Calculated properties

Within DFT (LDA), HfNi2Si2 [I4/mmm] is found to have an E_f of -0.84 eV per atom. A sheet of Zr2SnPtS8 [C2/m] (2 layers) was studied in optB88-vdW, where its energy of cleavage equals 0.39 J m-2. LiAlCl4 (lithium tetrachloroaluminate) [I-4] was studied in DFT-r2SCAN, where its mass per unit volume equals 1.81 g cm⁻³, its energy relative to the most stable decomposition products equals -30 meV per atom and its cohesive energy of the solid equals 3.63 eV per atom. As5Te7I [Cm] was studied in r²SCAN+D4, where its mass per unit volume equals 5.78 g cm⁻³ and its energy relative to the most stable decomposition products equals 28 meV per atom. Within DFT-PBE, HfOs [Pm-3m] (no spin) is found to have a shear modulus of 118 GPa and a Young's modulus (Y) of 301 GPa. Br3TlZn [Pm-3m] was studied in DFT-HSE06, where its theoretical direct band gap equals 2.28 eV. BaCdO8Si2Sr2 [P-3] was studied in DFT-HSE06, where its theoretical direct band gap equals 5.76 eV, its mass per unit volume equals 5.09 g cm⁻³ and its energy relative to the most stable decomposition products equals 23 meV per atom. Within diffusion Monte Carlo on cohesion (with LDA's fixed nodes), Mg5Sb2Si [I-4m2] is found to have a DMC cohesive energy of 2.58 eV per atom. As2BaLi4 [R-3m] was studied in DFT-r2SCAN, where its mass per unit volume equals 3.61 g cm⁻³, its energy relative to the most stable decomposition products equals -13 meV per atom and its cohesive energy of the solid equals 3.00 eV per atom. Within DFT-HSE06, BrCl3Pd2 [P1] is found to have a theoretical band-gap energy of 1.88 eV. Within DFT-PBEsol, rhombohedral potassium niobate [R3m] ((0001) in-plane biaxial strain of -2.25%) is found to have a min. optical phonon freq. at Γ (imag. as negative) of 170.8 cm^-1, a directionally averaged lattice thermal conductivity κ_L at 300 K of 9.014 W/m·K, a basal-plane (⊥ c) lattice thermal conductivity at T = 300 K of 8.948 W/m·K, a κ_L,c(300 K) of 9.146 W/m·K and a directionally averaged lattice thermal conductivity at 300 K without isotope scattering of 9.066 W/m·K. Experiment gives unstrained KNbO3 (orthorhombic, Amm2) a thermal conductivity of 4 W/(m K). Within r²SCAN+rVV10 with independent particles and HSE06's gap, at 589 nm, Ba2I2O2Zn [C2/m] (gap: HSE06, wavelength: 589, thickness: 500) is found to have a refractive index at 589 nm (for photon energies below the direct gap) of 2.07 and a double refraction at 589 nm (if that is longer than the direct-gap wavelength) of 0.066.